First-principles data

| crystal | symmetry | system | theory | σ_uniaxial (tensile > 0) [GPa] |
|---|---|---|---|---|
| Lu3ScSb4 | Pm-3m | +3% uniaxial strain along [111], other dimensions held | rMS-RPBEl | 2.884 |